Calculated properties

1. Si3CO8 in Cmmm: SevenNet-l3i5 (machine-learned potential) (remark: doubtful: it relaxed to a cell whose proportions differ from the given one's by over 8%) volume of the conventional unit cell (Z = 2) 191.0 Å³
2. Ti2N in Pmmn: HSE06 hybrid DFT volume of the conventional unit cell (Z = 2) 73.79 Å³
3. monoclinic Sr$_3$Pt$_4$In$_2$ in C2/m, monoclinic: r2SCAN meta-GGA volume of the conventional unit cell (Z = 2) 446.0 Å³, volume per atom 24.78 Å³
4. Mg6Ge2Si in Immm: HSE06 hybrid DFT volume of the conventional unit cell 387.0 Å³, number of atoms in the cell 18, volume per atom 21.50 Å³
5. tetragonal ordered Ba$_{0.5}$Ca$_{0.5}$MoO$_4$ in I$\bar{4}$, tetragonal: HSE06 hybrid DFT volume of the conventional unit cell 360.8 Å³, number of atoms in the cell 24
6. Sc2AgCu in Cmcm: N12 volume of the conventional unit cell 292.4 Å³, number of formula units Z 4
7. monoclinic KMo$_2$O$_4$F$_5$ in P2$_1$/m, monoclinic: HSE06+D3 volume of the conventional unit cell (24 atoms) 345.4 Å³, volume per atom 14.39 Å³
8. orthorhombic TaSiP$_2$ in Amm2, orthorhombic: PET-OMAD-S (machine-learned potential) volume of the conventional unit cell (Z = 2) 122.6 Å³, volume per atom 15.33 Å³
9. monoclinic Ag$_2$CuGaF$_6$ in C2/m, monoclinic: SevenNet-l3i5 (machine-learned potential) volume of the conventional unit cell (20 atoms) 297.7 Å³, volume per atom 14.88 Å³
10. Hf2TiN in Cmmm: r2SCAN meta-GGA volume of the conventional unit cell (8 atoms) 131.1 Å³
11. K2BaO2 in P-3m1: r2SCAN meta-GGA volume of the conventional unit cell 106.2 Å³, number of atoms in the cell 5
12. trigonal WMoS$_2$Se$_2$ in P3m1, trigonal: r2SCAN+D3(BJ) volume of the conventional unit cell 114.7 Å³, number of formula units Z 1
13. tetragonal Ti$_6$Fe$_4$AlIn in I4/mmm, tetragonal: SevenNet-0 (machine-learned potential) volume of the conventional unit cell 356.5 Å³, number of formula units Z 2
14. tetragonal TiMo in P4/mmm, tetragonal: MACE-MPA-0 (machine-learned potential) volume of the conventional unit cell (2 atoms) 31.91 Å³
15. Fe4CoMn4 in I4/mmm: r2SCAN meta-GGA volume of the conventional unit cell 182.6 Å³, number of formula units Z 2
16. monoclinic CuAlSn$_2$O$_6$ in Pc, monoclinic: r2SCAN+rVV10 volume of the conventional unit cell 249.0 Å³, number of atoms in the cell 20, volume per atom 12.45 Å³